First-principles data

crystal, symmetry, functional, result
AlGa3P2As2, P-1, HSE06, volume of the unit cell 352.2 Å³; number of formula units Z 2; volume per atom 22.01 Å³
CsPbClI2, Pmmm, PBE, unit-cell volume 228.1 Å³; number of atoms in the cell 5; volume per atom 45.63 Å³
KSr5Mn6O18, Cmcm, r2SCAN, unit cell volume 1392 Å³; number of atoms in the cell 120
NaMn8O13, R-3, PBE+U, "cell volume (hexagonal axes, 66 atoms) 755.7 Å³"
YGaAlN3, P3m1, PET-MAD-S 1.6+D3(BJ) (machine-learned potential), conventional cell volume (6 atoms) 63.44 Å³
Cd2SeTe, P3m1, PBE, unit cell volume 130.7 Å³; number of formula units Z 1
zabuyelite (lithium carbonate), -, "PET-OMATPES (a learned potential that was trained on r2SCAN), at its own relaxed structure and not DFT's", volume of the unit cell (24 atoms) 229.2 Å³; volume per atom 9.550 Å³
Y2Au6Si3, P-62m, r2SCAN, unit cell volume 212.7 Å³; number of formula units Z 1